First-principles data

crystal	symmetry	system	method	remark	result	experiment
orthorhombic ScAlN2(010) [wurtzite (10-10)]/cuprite Cu2O(110) stack	-	-	r2SCAN+rVV10	-	work of separation W_sep 2.20 J/m²; shortest nearest-neighbor distance across the interface 1.78 angstrom; interfacial dipole -1.07 eV	-
trirutile-type Li2GeF6	-	Ga_Ge	HSE06 hybrid DFT	further charges may be stable	ε(0/1-) − Ev 1.32 eV; Ec − ε(0/1-) 7.49 eV	-
monolayer WSi2N4 on CoSi2(111)	-	-	r2SCAN+rVV10	-	rigid work of separation 0.328 J/m²; interfacial separation d_int 3.35 angstrom; contact work function 5.13 eV; vacuum level (VL) shift due to the added sheet -0.391 eV	-
Na2Ba2B10O17(OH)2	C2, no. 5	-	r2SCAN shifted to the HSE06 gap	-	589 nm refractive index for polarization 32° off the c-axis 1.62; refractive index at 589 nm for light polarized along b 1.62; refractive index n at 28° from [100] (λ = 589 nm) 1.65	-
alpha-TiNBr	Pmmn, no. 59	N_i	r2SCAN+rVV10 with HSE06 band edges	further charges may be stable	ε(3+/1-) − Ev 1.08 eV; Ec − ε(3+/1-) 0.52 eV	-
PdIBr	P21/c, no. 14	-	r2SCAN+rVV10 shifted to the HSE06 gap	-	long-wavelength refractive index 3.22; optical dielectric constant 10.4; refractive index at 589 nm 3.85; Δn(λ → ∞) 0.553; Δn(589 nm) 0.775; photon energy hν at the 1 per micron onset of direct absorption 1.63 eV	-
BaRh2Ga2	Fddd, no. 70	-	r2SCAN meta-GGA	-	cell volume per atom 22 Å3/atom	-
Sr4ZnS5	I4/mmm, no. 139	-	GW (G0W0@PBEsol)	-	computed bandgap 2.5 eV	-
Cr3Si-type Nb3Sb	-	-	r2SCAN meta-GGA	-	number of electrons in occupied 4d states per Nb atom 4.4; niobium 4d band centre (filled states only, Fermi level at zero) -1.88 eV; number of electrons in occupied 5s states per Sb atom 1.3; antimony 5s band centre (filled states only, Fermi level at zero) -10.59 eV; number of electrons in occupied 5p states per Sb atom 3.3; antimony 5p band centre (filled states only, Fermi level at zero) -4.19 eV	-
β-cristobalite SiO2	I-42d, no. 122	+2.4% biaxial strain in the (100) plane	SCAN+rVV10	-	electron effective mass 0.56 m_e	SiO2 (amorphous): electron mass = 0.5 m_e (film, tunnelling effective mass, thermally grown thin oxide, Fowler-Nordheim tunnelling)
Sr2CaAmO6	P21/c, no. 14	-	r2SCAN meta-GGA	-	energy separation between the spin-up and spin-down valence band maxima 0.86 eV; E_CBM(opposite spin) − E_CBM 1.45 eV	-
Lu(OH)3	R-3, no. 148	-	r2SCAN meta-GGA	-	conduction-band density-of-states effective mass 0.47 m_e; effective density of states at the conduction band edge at room temperature 8e+18 cm^-3; energy separation between the two lowest conduction bands 1.85 eV; mh* 2.9 m_e; effective hole mass for density of states calculations 7.5 m_e; effective valence band density of states (300 K) 5.1e+20 cm^-3	-
HgN2F2	C2/m, no. 12	-	HSE06 hybrid DFT	-	computed min. direct gap 3.88 eV; computed SOC-corrected band gap 3.63 eV; computed direct band gap with SOC 3.63 eV	-
CaAl4	I4/mmm, no. 139	-	r2SCAN meta-GGA	-	density of electronic states at εF 0.28 per eV per atom	-
L12 ScPt3	-	-	r2SCAN meta-GGA	-	room-temperature resistivity 16 μΩ·cm	-
Rb2PtTe2	Immm	-	r2SCAN+rVV10 and r2SCAN	-	electron Fröhlich parameter αe 1.50; binding energy of the electron polaron 18 meV; e⁻ polaron eff. mass 0.63 m_e; averaged LO-phonon energy ELO 11 meV	-